Simulation summary

tetragonal SrZn3Ga [No. 107] was studied in r²SCAN, where its crystallographic density Dx equals 5.85 g/cm3, its energy above the convex hull of competing phases equals 22 meV atom⁻¹, its cohesive energy equals 2.14 eV atom⁻¹ and its DOS at EF equals 0.42 per eV per atom.
NiCoAs2S2 [P21] was studied in r²SCAN, where its crystallographic density Dx equals 6.16 g/cm3, its energy above the convex hull of competing phases equals 14 meV atom⁻¹, its cohesive energy equals 3.92 eV atom⁻¹ and its DOS at EF equals 0.21 per eV per atom.
Within r²SCAN, trigonal copper(I) telluride (Cu2Te) [No. 164] is found to have a crystallographic density Dx of 7.19 g/cm3, a cohesive energy of 3.40 eV atom⁻¹ and a DOS at EF of 0.128 per eV per atom. In experiments on Cu2Te (hexagonal, P6/mmm), the density is 7.34 g/cm³. In experiments on Cu2Te (phase not stated), the cohesive energy is 3.18 eV per atom (heats of formation).
Within r2SCAN+rVV10, tetragonal CaNiBi2 [No. 129] is found to have a crystallographic density Dx of 8.68 g/cm3.
monoclinic manganese(II) arsenate (Mn3(AsO4)2) [No. 14] was studied in r2SCAN+U, where its crystallographic density Dx equals 4.28 g/cm3 and its energy above the convex hull of competing phases equals -17 meV atom⁻¹.
orthorhombic BeCu2SiS4 [No. 40] was studied in HSE06, where its crystallographic density Dx equals 3.591 g/cm3, its average nearest-neighbor distance equals 2.157 Å, its length of lattice vector a equals 7.351 Å, its b-axis lattice constant equals 7.356 Å and its length of lattice vector c equals 10.00 Å.
Within r2SCAN+U, orthorhombic CoHf2O5 [No. 36] is found to have a crystallographic density Dx of 7.69 g/cm3 and an energy above the convex hull of competing phases of 59 meV atom⁻¹.
Within r²SCAN, tetragonal Pt4B [No. 129] (remark: elastically unstable) is found to have a crystallographic density Dx of 18.9 g/cm3.
amorphous Hf56Lu44 oxide was studied in r2SCAN+rVV10 (remark: a learned potential made the glass), where its dens. equals 9.491 g/cm3, its Young's modulus equals 151.666 GPa, its avg. CN of cations equals 6.266, its average bond length equals 2.165 Å and its ΔE_form equals -3.766 eV atom⁻¹.
orthorhombic Ti3Sn was studied in r²SCAN, where its crystallographic density Dx equals 6.04 g/cm3, its energy above the convex hull of competing phases equals -43 meV atom⁻¹, its cohesive energy equals 4.67 eV atom⁻¹ and its DOS at EF equals 0.55 per eV per atom. In experiments on Ti3Sn (P63/mmc), the density is 6 g/cm³.
Within r2SCAN+rVV10, glassy Al0.6Si0.23Ta0.17Ox (remark: a learned potential made the glass) is found to have a dens. of 4.000 g/cm3, a Young's modulus of 112.479 GPa, an avg. CN of cations of 4.573, an average bond length of 1.801 Å and a ΔE_form of -3.083 eV atom⁻¹.
monoclinic Ta3VO8 [No. 8] was studied in r2SCAN+U, where its crystallographic density Dx equals 7.55 g/cm3.
orthorhombic Ta5B3 [No. 63] was studied in r²SCAN, where its crystallographic density Dx equals 14.95 g/cm3, its energy above the convex hull of competing phases equals 26 meV atom⁻¹, its cohesive energy equals 7.96 eV atom⁻¹ and its DOS at EF equals 0.35 per eV per atom.
monoclinic K2Sb3Te6 [No. 12] was studied in r2SCAN+rVV10, where its crystallographic density Dx equals 4.95 g/cm3, its energy above the convex hull of competing phases equals 39 meV atom⁻¹, its cohesive energy equals 2.71 eV atom⁻¹ and its DOS at EF equals 0.46 per eV per atom.
orthorhombic PdPtSb2Se2 [No. 29] was studied in r2SCAN+rVV10, where its crystallographic density Dx equals 9.06 g/cm3, its energy above the convex hull of competing phases equals 47 meV atom⁻¹, its cohesive energy equals 3.99 eV atom⁻¹ and its DOS at EF equals 0.45 per eV per atom.
glassy Ga–Te–Se (10 at.% Ga, 72 at.% Te and 18 at.% Se) was studied in r2SCAN+rVV10 (remark: a learned potential made the glass), where its dens. equals 5.488 g/cm3, its Young's modulus equals 20.252 GPa, its mean coordination number ⟨r⟩ equals 2.463, its average bond length equals 2.705 Å and its ΔE_form equals -0.042 eV atom⁻¹.
Within r2SCAN+rVV10, amorphous Zn42Ge25In17Al16 oxide (remark: a learned potential made the glass) is found to have a mass density ρm of 5.12 g/cm3.
Within r²SCAN, monoclinic Li8GeO3N2 [No. 5] is found to have a crystallographic density Dx of 2.70 g/cm3 and a cohesive energy of 3.86 eV atom⁻¹.
Within r2SCAN+rVV10, chalcopyrite AgAlSe2 [I-42d] is found to have a crystallographic density Dx of 5.01 g/cm3, an energy above the convex hull of competing phases of -39 meV atom⁻¹ and a cohesive energy of 3.79 eV atom⁻¹. In experiments on it, the density is 5.07 g/cm³ (chalcopyrite, X-ray).
rhombohedral ZnPtCrO3 [No. 160] was studied in r2SCAN+U, where its crystallographic density Dx equals 8.74 g/cm3, its energy above the convex hull of competing phases equals 83 meV atom⁻¹ and its DOS at EF equals 0.08 per eV per atom.
glassy HfAlOx (Hf:Al = 81:19) was studied in r2SCAN+rVV10 (remark: a learned potential made the glass), where its mass density ρm equals 8.68 g/cm3.
Within r²SCAN, tetragonal CoMn4N4 [No. 139] is found to have a crystallographic density Dx of 6.52 g/cm3, an energy above the convex hull of competing phases of 57 meV atom⁻¹, a cohesive energy of 4.55 eV atom⁻¹ and a DOS at EF of 0.32 per eV per atom.
Within r²SCAN, orthorhombic TaVGe2Si2 [No. 38] is found to have a crystallographic density Dx of 8.266 g/cm3, an average nearest-neighbor distance of 2.661 Å, a length of lattice vector a of 4.621 Å, a b-axis lattice constant of 4.628 Å, a length of lattice vector c of 8.141 Å and a mean V-site bond distance (CN = 10) of 2.682 Å.
Within r²SCAN, tetragonal KNa2VO8 [No. 121] is found to have a crystallographic density Dx of 2.885 g/cm3, an average nearest-neighbor distance of 1.749 Å, a length of lattice vector a of 6.320 Å, a length of lattice vector c of 7.609 Å, an average distance d_avg from K to the 4 nearest atoms of 2.573 Å and an average distance d_avg from Na to the 4 nearest atoms of 2.459 Å.
Within r²SCAN, orthorhombic TlGeSe3 [No. 61] is found to have a crystallographic density Dx of 5.52 g/cm3, an energy above the convex hull of competing phases of 32 meV atom⁻¹ and a cohesive energy of 3.06 eV atom⁻¹.
Within r²SCAN, Co16Ru47Cd [Cm] is found to have a crystallographic density Dx of 11.72 g/cm3, an energy above the convex hull of competing phases of 149 meV atom⁻¹, a cohesive energy of 5.67 eV atom⁻¹ and a DOS at EF of 0.94 per eV per atom.
Within r2SCAN+U, monoclinic YMo3O11 [No. 4] is found to have a crystallographic density Dx of 4.24 g/cm3 and an energy above the convex hull of competing phases of 131 meV atom⁻¹.
Within PBEsol, hexagonal Gd2Fe2I [No. 194] is found to have a crystallographic density Dx of 8.19 g/cm3, an energy above the convex hull of competing phases of -79 meV atom⁻¹ and a DOS at EF of 0.38 per eV per atom.
glassy Hf0.53Ti0.19Ta0.18Zr0.1Ox was studied in r2SCAN+rVV10 (remark: a learned potential made the glass), where its mass density ρm equals 7.75 g/cm3.
Within r²SCAN, In2PAs [R3m] is found to have a crystallographic density Dx of 5.140 g/cm3, an average nearest-neighbor distance of 2.586 Å, a length of lattice vector a of 4.247 Å, a length of lattice vector c of 41.63 Å and a mean As-site bond distance (CN = 4) of 2.625 Å.
tetragonal K3Ta2O7 [No. 139] was studied in r²SCAN, where its crystallographic density Dx equals 5.66 g/cm3, its energy above the convex hull of competing phases equals 63 meV atom⁻¹, its cohesive energy equals 5.79 eV atom⁻¹ and its DOS at EF equals 0.17 per eV per atom.
cubic Sm3Au3Bi4 [No. 220] was studied in HSE06+D3, where its crystallographic density Dx equals 12.59 g/cm3 and its energy above the convex hull of competing phases equals -66 meV atom⁻¹.